{"compound": "monoclinic PbRhTe", "space_group": "#14", "method": "r²SCAN", "E_f [eV per atom]": -0.40}
{"compound": "SnP2Se6", "space_group": "R3", "system": "carriers: holes", "method": "HSE", "remark": "or more", "HSE06 hole effective mass along the heaviest direction without SOC [m₀]": 50}